crystal	space group	method	remark	result
Nb₃V₂Cr	Cmmm	r²SCAN	-	volume of the conventional unit cell (Z = 2) 184.4 Å³; volume per atom 15.37 Å³
KCu₄Se₃	P4/mmm	r²SCAN	-	volume of the conventional unit cell 155.4 Å³; number of atoms in the cell 8; volume per atom 19.43 Å³
BaCaCu₄O₆	Pmm2	r²SCAN	-	volume of the conventional unit cell 163.7 Å³; number of formula units Z 1
rhombohedral antimony triselenide	-	PBE+D3	-	volume of the conventional unit cell (hexagonal axes, 15 atoms) 410.4 Å³
HfZrMn₂Fe₂P₄	C222	r²SCAN	-	volume of the conventional unit cell 255.3 Å³; number of formula units Z 2
LaInPO	R-3m	r²SCAN	-	volume of the conventional unit cell (hexagonal axes, 24 atoms) 529.2 Å³
LuBiSe₃	R3m	r2SCAN+rVV10	-	volume of the conventional unit cell (hexagonal axes, Z = 3) 415.2 Å³
MnNi₄Be₂Ga	P4/nmm	r²SCAN	-	volume of the conventional unit cell 165.1 Å³; number of formula units Z 2
Hf₃ZrFe₈	R3m	r²SCAN	-	volume of the conventional unit cell (hexagonal axes) 525.0 Å³; number of atoms in the cell 36
LiNiBr₄	I-4	r2SCAN+rVV10	not the ground state; doubtful: it relaxed to a cell whose proportions differ from the given one's by over 8%	volume of the conventional unit cell 341.5 Å³; number of atoms in the cell 12
VIr3	Pm-3m	DFT-LDA	-	volume of the conventional unit cell 54.18 Å³; number of atoms in the cell 4
Sc₂Au	I4/mmm	TPSS	-	volume of the conventional unit cell (Z = 2) 127.9 Å³
Ti₈CuNi₂Pt	I4/mmm	AM05	-	volume of the conventional unit cell 353.2 Å³; number of formula units Z 2
LaTiC	Pmmn	optB88-vdW	-	volume of the conventional unit cell 123.5 Å³; number of formula units Z 2
zirconium germanate	I4₁/amd	r²SCAN	-	volume of the conventional unit cell (24 atoms) 282.7 Å³
Ca2PbF6	P-3m1	GGA-PBE	-	volume of the conventional unit cell (Z = 1) 137.3 Å³
Sc₇BiO₄Te₈	I4mm	SevenNet-l3i5 (machine-learned potential)	-	volume of the conventional unit cell 970.9 Å³; number of formula units Z 2
WNi₆Sn	Pmm2	r²SCAN	-	volume of the conventional unit cell (8 atoms) 96.24 Å³
Tl₂SCl₄Br₂	I4/mmm	r²SCAN	-	volume of the conventional unit cell 494.1 Å³; number of atoms in the cell 18
In₂Bi	P6₃/mmc	MACE-MPA-0 (machine-learned potential)	-	volume of the conventional unit cell (Z = 2) 178.3 Å³
NaCuZnTe₂	P-4m2	SCAN	-	volume of the conventional unit cell (Z = 1) 126.5 Å³; volume per atom 25.30 Å³
Mo₄S₃Se₂Te₃	Pm	PBE+D3(BJ)	-	volume of the conventional unit cell 246.6 Å³; number of formula units Z 1
gold	Fm-3m	EAM (force field)	-	volume of the conventional unit cell (4 atoms) 67.92 Å³
Mo₄Cr₅	I4/mmm	r²SCAN	-	volume of the conventional unit cell 254.7 Å³; number of atoms in the cell 18
θ-Al2Cu	I4/mcm	EAM (force field)	-	volume of the conventional unit cell 189.0 Å³; number of formula units Z 4; volume per atom 15.75 Å³
HfNi₂Te₃	C2/m	PET-OMat-S (machine-learned potential)	-	volume of the conventional unit cell (24 atoms) 559.1 Å³
CoRu₃AgCd₃	P4mm	PET-OMat-S (machine-learned potential)	-	volume of the conventional unit cell (8 atoms) 132.0 Å³
Hf₃Pd₁₂Cu	P4/mmm	r²SCAN	-	volume of the conventional unit cell 246.9 Å³; number of formula units Z 1; volume per atom 15.43 Å³
Pd4Cu5Sn3	P3m1	DFT-LDA	-	volume of the conventional unit cell (Z = 1) 172.6 Å³; volume per atom 14.39 Å³
AuNi₃	Pm-3m	HSE	-	volume of the conventional unit cell 50.50 Å³; number of atoms in the cell 4
InAlPAs	Cm	GGA-PBEsol	-	volume of the conventional unit cell 384.2 Å³; number of formula units Z 4
CaMgLaAg	P4mm	BEEF-vdW	-	volume of the conventional unit cell (4 atoms) 118.1 Å³